Calculated properties

According to HSE06, Mg3ZnGe4O12 [C2] (remark: doubtful: it includes the strain energy of another functional's geometry) has an energy of mixing from MgGeO3 and ZnGeO3 in the C2/c structure of 1.624 meV/atom.
At the r2SCAN+rVV10 level, NaSrPuCl6 [P-31c] shows a net magnetic moment of 0.56 μB/atom.
According to r²SCAN, Sr4GeTe5 [I4] (remark: signs depend on the cell's orientation) has a second-harmonic coefficient (d33) of 33.2 pm/V and a second-harmonic coefficient (d31) of 12.0 pm/V.
At the r²SCAN level, La8PdGa2 [C2/m] shows a mean Bader basin volume (La) of 29.8 Å³, a mean Bader basin volume (Pd) of 32.7 Å³ and a mean Bader basin volume (Ga) of 33.2 Å³.
At the MACE-MPA-0 (machine-learned potential) level, Ti3C [Cmmm] shows a lowest optical phonon at the zone centre (negative if imaginary) of 131.9 cm⁻¹.
At the r2SCAN+rVV10 level, VO3H [P2_1/m] shows a nearest neighbours (O–H) of 1.00 Å and a nearest neighbours (V–O) of 1.59 Å.
According to HSE06+D3(BJ), Zr2TiSn2Se10 [C2/m] has a computed widest gap near the Fermi level of 0.740 eV and a computed gap between filled and empty levels of 0.740 eV.
At the r2SCAN+rVV10 level, Ge5Te6 [C2/m] shows a shear modulus of 18.3 GPa, a Young's modulus of 48.1 GPa, a Poisson ratio of 0.32, a density of 6.34 g/cm³, a hydrostatic bulk modulus of 43.1 GPa and a universal anisotropy index of 0.41.
According to Stillinger-Weber (force field), Hg4ZnSe2Te3 [Imm2] (applied [001]–[010] shear of +3%) has a lowest optical phonon at the zone centre (negative if imaginary) of 32.78 cm⁻¹.
At the LAK level, IrSi [Pnma] (on the lattice of NiSi) shows a density of states within about 0.4 eV of the Fermi level of 0.433 states/eV per atom.
At the r²SCAN level, VPd2Au [Cmcm] shows a states at the Fermi level of 0.69 per eV per atom.
At the r²SCAN level, La3YAu2 [Pmc2_1] shows a volume of 29.6 Å³/atom.